Simulation summary

1. Ni3Sn (P63/mmc, hexagonal): PBEsol cell volume V 99.37 Å³, number of atoms in the cell 8, volume per atom 12.42 Å³